## Ge6H12N3OP in R3m
HSE06+D3 results
mass density: 2.777 g/cm3
nearest-neighbor distance averaged over all atoms: 1.564 Å
lattice parameter a: 11.39 Å
c: 8.568 Å
average distance from the Ge site to its 2 nearest neighbors: 1.525 Å

## LiScVO4 in Cmcm
DFT (r2SCAN) results
mass density: 3.53 g/cm3
energy relative to competing phases: 95 meV per atom
atomization energy per atom: 6.05 eV/atom

## V5O4 in C2/m
DFT (r2SCAN) results
mass density: 5.85 g/cm3
energy relative to competing phases: 59 meV per atom
atomization energy per atom: 5.82 eV/atom

## LiBaGa3N4 in P2/m
DFT (r2SCAN) results
mass density: 5.91 g/cm3
energy relative to competing phases: 41 meV per atom
atomization energy per atom: 4.11 eV/atom

## Zn4O3S in I-42m
DFT (r2SCAN) results
mass density: 5.27 g/cm3
energy relative to competing phases: 67 meV per atom
atomization energy per atom: 3.55 eV/atom

## BaBiCuF7 in P2_1/c
DFT (r2SCAN) results
mass density: 6.28 g/cm3
energy relative to competing phases: 11 meV per atom
atomization energy per atom: 4.30 eV/atom

## La5In2Sb in I4/mcm
DFT (r2SCAN) results
mass density: 6.62 g/cm3

## Ag2Cd2GaAsTe6 in Cm
DFT (r2SCAN) results
mass density: 5.78 g/cm3
energy relative to competing phases: 41 meV per atom
atomization energy per atom: 2.54 eV/atom

## Y2Cu2O5 in Pna2_1
r2SCAN+U results
mass density: 5.42 g/cm3
energy relative to competing phases: 20 meV per atom

## Rh4Zn3Ge in Im-3m
DFT (r2SCAN) results
mass density: 10.61 g/cm3
energy relative to competing phases: 18 meV per atom
atomization energy per atom: 4.30 eV/atom
electronic density of states at the Fermi level N(EF): 0.29 per eV per atom

## manganese disilicide (MnSi2) in C2/m
DFT (r2SCAN) results
mass density: 5.21 g/cm3
energy relative to competing phases: 9 meV per atom
atomization energy per atom: 4.42 eV/atom
measured: MnSi2 (tetragonal): density = 5.24 g/cm³

## ZrTa2O7 in C2/c
DFT (r2SCAN) results
mass density: 7.63 g/cm3
energy relative to competing phases: 19 meV per atom
atomization energy per atom: 7.42 eV/atom

## Nb5In2 in C2/m
r2SCAN+rVV10 results
mass density: 8.75 g/cm3
energy relative to competing phases: 56 meV per atom
atomization energy per atom: 5.64 eV/atom
electronic density of states at the Fermi level N(EF): 0.87 per eV per atom

## amorphous Al0.57Si0.37La0.06O0.896N0.526
a learned potential results
ρ: 3.186 g/cm3
atomic number density ρ0: 83.286 atoms/nm³
cation coordination number (average): 4.353

## Cd2AlSbTe2 in P3m1
r2SCAN+rVV10 results
mass density: 5.34 g/cm3
atomization energy per atom: 2.76 eV/atom

## SrCrO2 in P4/mmm
r2SCAN+U results
mass density: 5.22 g/cm3
energy relative to competing phases: 37 meV per atom

## amorphous Si35Se65
r2SCAN+rVV10 results
remark: a learned potential made the glass
ρ: 3.271 g/cm3
E: 14.959 GPa
mean coordination number ⟨r⟩: 2.697
average bond length: 2.295 Å
per-atom formation energy: -0.376 eV/atom

## SbGaO2S in P4mm
hybrid DFT (HSE06) results
mass density: 5.506 g/cm3
nearest-neighbor distance averaged over all atoms: 2.095 Å
lattice parameter a: 3.719 Å
c: 5.572 Å
average distance from the Sb site to its 4 nearest neighbors: 2.261 Å

## sodium trioxovanadate(V) (NaVO3) in R3m
r2SCAN+U results
mass density: 3.73 g/cm3
measured: NaVO3 (β, metamunirite, Pnma): density = 2.92 g/cm³ (calculated from unit cell, X-ray)

## amorphous 64.9SiO2-18.2La2O3-13.5Ta2O5-3.4Al2O3 (mol%)
a learned potential results
ρ: 4.601 g/cm3
atomic number density ρ0: 68.139 atoms/nm³
cation coordination number (average): 5.197

## Ba3YB9O18 in P63/m
DFT (r2SCAN) results
mass density: 3.87 g/cm3
energy relative to competing phases: 8 meV per atom
atomization energy per atom: 6.71 eV/atom
measured: density = 3.89 g/cm³ (calculated from X-ray cell)

## LaIrO5 in P-1
DFT (r2SCAN) results
mass density: 6.62 g/cm3
energy relative to competing phases: 147 meV per atom
atomization energy per atom: 5.26 eV/atom
electronic density of states at the Fermi level N(EF): 0.15 per eV per atom

## La3CuGe in C2/m
DFT (r2SCAN) results
mass density: 6.27 g/cm3

## amorphous Si30S38Se32
r2SCAN+rVV10 results
remark: a learned potential made the glass
ρ: 2.528 g/cm3
E: 10.5 GPa
mean coordination number ⟨r⟩: 2.60
average bond length: 2.207 Å
per-atom formation energy: -0.480 eV/atom

## HfZrSn2O6 in R3
r2SCAN+rVV10 results
mass density: 5.85 g/cm3
energy relative to competing phases: 157 meV per atom
atomization energy per atom: 6.40 eV/atom

## amorphous Fe77B14Ni9
DFT (r2SCAN) results
remark: a learned potential made the glass; some cells are partly ordered
ρ: 7.55 g/cm3

## nickel(II) orthosilicate (Ni2SiO4) in Fd-3m
r2SCAN+U results
mass density: 5.32 g/cm3
measured: density = 5.348 g/cm³ (γ (spinel), 296 K, X-ray diffraction)

## Co2NiSn6 in Immm
DFT (r2SCAN) results
mass density: 8.42 g/cm3
energy relative to competing phases: 27 meV per atom
atomization energy per atom: 3.76 eV/atom
electronic density of states at the Fermi level N(EF): 0.30 per eV per atom

## amorphous 72.2SiO2–27.8Na2O (mol%)
r2SCAN+rVV10 results
remark: a learned potential made the glass
ρ: 2.42 g/cm3

## Ba2LuBO2N2 in C2/m
DFT (r2SCAN) results
mass density: 6.47 g/cm3
atomization energy per atom: 5.98 eV/atom

## HfRu2Al in R-3m
DFT (r2SCAN) results
mass density: 11.20 g/cm3
nearest-neighbor distance averaged over all atoms: 2.697 Å
lattice parameter a: 4.406 Å
c: 10.79 Å
average distance from the Hf site to its 8 nearest neighbors: 2.698 Å

## amorphous 64.5In2O3-17.3Ga2O3-18.2SiO2 (mol%)
r2SCAN+rVV10 results
remark: a learned potential made the glass
ρ: 6.22 g/cm3